monoclinic Sc8Ni2In in C2/m; DFT-r2SCAN; cell volume V (Z = 2): 474.8 Å³
rhombohedral Ca2PbOsO6 in R3; DFT-r2SCAN; cell volume V (hexagonal axes, Z = 3): 432.3 Å³; volume per atom: 14.41 Å³
tetragonal BaSrHfZrO6 in P4/nmm; SevenNet-0 (machine-learned potential); cell volume V: 296.3 Å³; number of formula units Z: 2
trigonal ordered ZnS0.5Se0.5 in P3m1; DFT-PBEsol; cell volume V (16 atoms): 332.7 Å³
monoclinic Cs2HgBr4 in P21; DFT (LDA); cell volume V (Z = 2): 508.6 Å³
trigonal Ru2PtNi in P3m1; DFT-PBEsol; cell volume V (4 atoms): 52.64 Å³
Be2Zn3S2Se3 in R3m; r2SCAN50; cell volume V (hexagonal axes): 575.0 Å³; number of atoms in the cell: 30
rhombohedral GeBiSbTe4 in R3m; rev-vdW-DF2; cell volume V (hexagonal axes, 21 atoms): 668.7 Å³